1. triclinic Li3FeV(P2O7)2 [P1]: r2SCAN+U cell volume (Z = 1) 267.9 Å³, volume per atom 11.65 Å³
2. trigonal Ga4NAs3 [P3m1]: GFN1-xTB (tight binding) cell volume (8 atoms) 169.3 Å³